{"formula": "CaLa2S4", "sg": "I-42d", "xc": "r2SCAN", "phonon free energy at 50 K [meV/atom]": 32, "phonon free energy at 100 K [meV/atom]": 29, "phonon free energy at 200 K [meV/atom]": 11, "phonon free energy at 298 K [meV/atom]": -18, "phonon free energy at 600 K [meV/atom]": -149, "phonon free energy at 1000 K [meV/atom]": -382}
{"formula": "dibismuth tritelluride", "sg": "No. 164", "case": "+1% equibiaxial strain in (0001)", "xc": "LDA", "calculated min. direct gap [eV]": 0.505, "expt.": "unstrained Bi2Te3 (R-3m): smallest direct gap 0.18 eV"}